First-principles data

crystal & symmetry & case & theory & result & observed \\
\hline
sphalerite zinc selenide & - & Mo on the Zn site & DD-RSH-CAM & zero phonon line (electron capture at charge +2) 2.09 eV; relaxation energy (electron capture at charge +2) 0.45 eV; mean phonon energy (electron capture at charge +2) 22 meV; lower bound on the Huang Rhys factor (electron capture at charge +2) 20.2; classical barrier to nonradiative capture (electron capture at charge +2) 1.51 eV; emission peak if radiative (electron capture at charge +2) 1.64 eV & - \\
Cu$_{2}$Mn & Cmcm & - & r²SCAN & density of states within about 0.4 eV of the Fermi level 0.299 states/eV per atom; spin polarisation near the Fermi level 0.58 %; largest spin moment on one atom 3.864 μB & - \\
Au$_{3}$HfTe$_{4}$ & P$\bar{4}$3m & - & r2SCAN+rVV10 & states at the Fermi level per eV per atom of its element (Au 5d) 0.25; states at the Fermi level per eV per atom of its element (Hf 5d) 0.52; states at the Fermi level per eV per atom of its element (Te 5s) 0.006; states at the Fermi level per eV per atom of its element (Te 5p) 0.51 & - \\
B2 AuZn & - & - & r²SCAN & resistivity at 300 K 10.0 μΩ cm & resistivity = 7.9 μΩ cm (298 K) \\
Gd$_{2}$O$_{5}$Zr & C2/c & - & HSE06, on the structure from r2SCAN, of the electrons alone, at long wavelengths & birefringence in HSE06 0.064; refractive index in HSE06 2.017 & - \\
La$_{4}$Mg$_{3}$Sn & R$\bar{3}$m & - & r²SCAN & field gradient Vzz (Sn) -1.24 ×10²¹ V/m²; field gradient's asymmetry (Sn) 0.00 & - \\
C7H9Cl4Hg2NO & P-1 & - & r2SCAN + spin-orbit coupling & valence spin splitting 0.00 meV; valence spin splitting coefficient α 0.00 eV Å; conduction spin splitting 0.00 meV; conduction spin splitting coefficient α 0.00 eV Å & - \\
Au(001) bonded to ZnO(10$\bar{1}$0) & - & - & r2SCAN+rVV10 & spacing 2.11 Å & - \\
Ga$_{3}$Sc$_{5}$Y & P6$_{3}$/mcm & - & r²SCAN & theoretical band gap 0.00 eV & - \\
IrSr$_{2}$Zn$_{3}$ & Fmmm & 193Ir Mössbauer resonance & r²SCAN & isomer shift against Ir metal (Ir) 1.14 mm/s & - \\
iron diantimonide & I4/mcm & - & r²SCAN & sizes of spin moments (with spin-orbit coupling, Fe) 2.84 μB; net spin moment (with spin-orbit coupling) 2.62 μB per formula unit & - \\
AlB$_{4}$Mn$_{2}$ & Immm & - & r²SCAN & largest atomic moment 2.37 μB; magnetisation 0.00 T; size of the spin polarisation at Fermi level 0.00 %; lead of parallel spins over the best other order -34 meV per magnetic atom & - \\
F$_{6}$KLaSn & P3 & - & PET-MAD-S 1.6 (machine-learned potential) & bulk modulus 52 GPa & - \\
Ba$_{5}$La & Cm & - & r²SCAN & nearest neighbours (Ba–La) 4.15 Å; nearest neighbours (Ba–Ba) 4.25 Å & - \\
BiIn$_{2}$O$_{8}$Sb & Cmmm & - & r²SCAN & mean phonon frequency (Bi) 155 cm-1; mean phonon frequency (In) 176 cm-1; mean phonon frequency (Sb) 230 cm-1; mean phonon frequency (O) 437 cm-1 & - \\
Pnma PtSi(100) on I41/amd TbAsO4(100) & - & - & r2SCAN+rVV10 & shortest distance across 1.72 Å; interface dipole 0.63 eV & - \\